{"formula": "Ca₅Mg", "sg": "P6̄2m, No. 189", "xc": "PBEsol", "cell volume V (Z = 1) [Å³]": 221.6}
{"formula": "In₂Ga₃Sb₅", "sg": "R3m, No. 160", "xc": "PBEsol", "conventional cell volume (hexagonal axes) [Å³]": 928.8, "number of formula units Z": 3}
{"formula": "B20 RuGe", "sg": "P213", "xc": "PBEsol", "unit cell volume [Å³]": 112.8, "number of atoms in the cell": 8}
{"formula": "GaSbSe₂Te", "sg": "R3m, No. 160", "xc": "PBE+D3(BJ)", "volume of the conventional unit cell (hexagonal axes, Z = 3) [Å³]": 379.4, "volume per atom [Å³]": 25.29}
{"formula": "TiSn2", "sg": "Fddd", "xc": "r²SCAN", "cell volume V [Å³]": 1076, "number of formula units Z": 16}
{"formula": "Pb₃CdTe₄", "sg": "C2/m, No. 12", "xc": "r²SCAN", "conventional cell volume [Å³]": 530.0, "number of atoms in the cell": 16}
{"formula": "ZrNb3C2N2", "sg": "P3m1", "xc": "PET-OMat-S (machine-learned potential)", "unit cell volume [Å³]": 91.58, "number of atoms in the cell": 8}
{"formula": "Co₂Se₃", "sg": "R3̄, No. 148", "xc": "PET-OMat-S (machine-learned potential)", "cell volume (hexagonal axes, 30 atoms) [Å³]": 508.8}
{"formula": "monoclinic double perovskite Sr₂DyTaO₆", "xc": "r²SCAN", "unit-cell volume [Å³]": 281.8, "number of atoms in the cell": 20}
{"formula": "RbZnSb", "sg": "P-6m2", "xc": "r²SCAN+rVV10", "unit cell volume [Å³]": 98.82, "number of atoms in the cell": 3}
{"formula": "CrB-type ScSi", "xc": "r²SCAN", "cell volume (8 atoms) [Å³]": 144.6}
{"formula": "PbBr₂", "sg": "P3̄m1, No. 164", "xc": "r²SCAN+rVV10", "unit cell volume [Å³]": 105.8, "number of atoms in the cell": 3}
{"formula": "Ta3W2Ni2Os", "sg": "P4mm", "xc": "PBE", "cell volume (8 atoms) [Å³]": 122.6}
{"formula": "SrMgCu₂", "sg": "R3m, No. 160", "xc": "r²SCAN+D3(BJ)", "cell volume (hexagonal axes, 12 atoms) [Å³]": 271.8}
{"formula": "Ti₆TaIn₅", "sg": "Cmmm, No. 65", "xc": "PET-OMAD-S (machine-learned potential)", "cell volume V [Å³]": 437.6, "number of atoms in the cell": 24}
{"formula": "In2AlAs3", "sg": "Imm2", "xc": "vdW-DF3-opt2", "unit cell volume [Å³]": 322.1, "number of atoms in the cell": 12}
{"formula": "Al₃In₅O₁₂", "sg": "P1, No. 1", "xc": "MACE-MPA-0 (machine-learned potential)", "unit cell volume [Å³]": 217.0, "number of atoms in the cell": 20}
{"formula": "Nb2Ru", "sg": "Fmmm", "xc": "SevenNet-0 (machine-learned potential)", "volume of the unit cell [Å³]": 204.0, "number of atoms in the cell": 12, "volume per atom [Å³]": 17.00}
{"formula": "Ti2Ir3Al", "sg": "P4/mmm", "xc": "HISS", "unit cell volume [Å³]": 84.86, "number of atoms in the cell": 6}
{"formula": "TlInCdGeSe₄", "sg": "I222, No. 23", "xc": "PET-MAD-S 1.6 (machine-learned potential)", "volume of the conventional unit cell (Z = 2) [Å³]": 439.3}
{"formula": "LiSeO₄", "sg": "P1̄, No. 2", "xc": "PBEsol", "unit cell volume (Z = 2) [Å³]": 150.1}
{"formula": "Mn₃Sn", "sg": "P6₃/mmc, No. 194", "xc": "PBEsol", "unit cell volume (8 atoms) [Å³]": 106.0}
{"formula": "NaCaRh₄", "sg": "F4̄3m, No. 216", "xc": "r²SCAN", "unit cell volume (Z = 4) [Å³]": 411.1}
{"formula": "ZnSnO₃", "sg": "P4/mbm, No. 127", "xc": "PBEsol", "conventional cell volume [Å³]": 117.8, "number of formula units Z": 2}